When cubic K4I3Br in Pm-3m, No. 221 is calculated with DFT (PBEsol), the conventional cell volume is 331.2 Å³ and the number of formula units Z is 1.

We ran DFT (LDA) on tetragonal Ga3PAs2 in I-4m2, No. 119 and found that its conventional cell volume is 258.6 Å³, its number of atoms in the cell is 12 and its volume per atom is 21.55 Å³.